Calculated properties

Crystal; Symmetry; Case; Method; Remark; Surface energy σ [J/m^2]
LaIrO3; Pnma; (110) surface; DFT-r2SCAN; may be polar; 1.55
F40In7Mg8Mn(40-1); C2; -; DFT-r2SCAN; -; 0.63
CaIr2O6(0001); P-31m; -; DFT-r2SCAN; -; 0.88
B4Sc(110); P4/mbm; outermost layer half a layer of Sc2B2, subsurface B; DFT-r2SCAN; -; 2.73
tetragonal Si2W(001); I4/mmm; outermost layer Si, subsurface W; DFT-r2SCAN; -; 2.68
TlI; Cmcm; (001) surface, ending in half a plane of TlI over TlI; r2SCAN+rVV10; -; 0.29
Sr3Au2; R-3; (11-26) surface; DFT-r2SCAN; -; 0.54
Hf2Hg; I4/mmm; (105) surface; r2SCAN+rVV10; -; 1.96